Simulation summary

hexagonal Ni₆BSi₂ (P6̄2m); DFT (PBEsol); unit cell volume (Z = 1): 89.71 Å³
Ca2LaMn3O7 (Pmmm); PBE+U; cell volume V: 180.2 Å³; number of atoms in the cell: 13
tetragonal Be₂GeTe₄ (P4̄2c); r2SCAN+rVV10; conventional cell volume: 370.7 Å³; number of formula units Z: 2
orthorhombic HfCdMg₅O₈ (Immm); DFT (r2SCAN); unit cell volume: 332.3 Å³; number of formula units Z: 2
hexagonal AlBNP (P6̄m2); DFT-LDA; volume of the conventional unit cell: 60.39 Å³; number of formula units Z: 1
orthorhombic Nb₃Ta₅N₈ (Amm2); PET-OMat-S (machine-learned potential); volume of the unit cell: 346.1 Å³; number of formula units Z: 2; volume per atom: 10.81 Å³
tetragonal GaPd₁₄Cr (P4/mmm); DFT (r2SCAN); unit-cell volume (Z = 1): 236.6 Å³
orthorhombic Sn₂Rh₈Ti (Immm); DFT (r2SCAN); unit cell volume: 344.5 Å³; number of formula units Z: 2
hexagonal Pd₆GeSi₂ (P6̄); DFT (r2SCAN); cell volume: 130.3 Å³; number of formula units Z: 1; volume per atom: 14.47 Å³
Ga4P3As (I-42m); DFT-LDA; unit cell volume: 324.8 Å³; number of formula units Z: 2
tetragonal Ir₄In₂EuGe₄ (I4̄2m); SevenNet-0 (machine-learned potential); unit cell volume: 432.4 Å³; number of formula units Z: 2; volume per atom: 19.65 Å³
monoclinic Zn₃RhSb₃ (P2₁/m); r2SCAN+rVV10; unit-cell volume: 275.9 Å³; number of formula units Z: 2; volume per atom: 19.71 Å³